Simulation summary

* tetragonal SrZnGe₃ [I4mm]: r²SCAN wavelength of the reflectance dip 600 nm, minimum reflectance of the dip 51 %
* hexagonal TiCoGe [P6̄2m]: r²SCAN formation enthalpy -0.57 eV per atom